PET-OMat-S (machine-learned potential) predicts that a neutral Ga vacancy (site 4 of 6) in InGa6As7 (space group R3m) (42-atom cell, from the pure elements) has a formation enthalpy of 2.99 eV. r2SCAN+rVV10 and r2SCAN gives GeSbF5 (space group P1) (remark: signs depend on the cell's orientation) a piezo coefficient d21 of -24.7 pC/N, a piezo coefficient d22 of -6.8 pC/N, a piezo coefficient d23 of 12.6 pC/N, a piezo coefficient d24 of -69.6 pC/N, a piezo coefficient d25 of -8.5 pC/N and a piezo coefficient d26 of 29.9 pC/N. r2SCAN+rVV10 gives C8H14N2O9 (space group P21) a ΔHf of -0.71 eV atom⁻¹. DFT (r2SCAN) gives Zr on Y's site next to a vacancy of Y in cubic Y2O3 (space group Ia-3) (remark: the host may rearrange around Zr_Y–v_Y(+1)) a (1+/2-) defect level above the top of the valence band of 0.74 eV.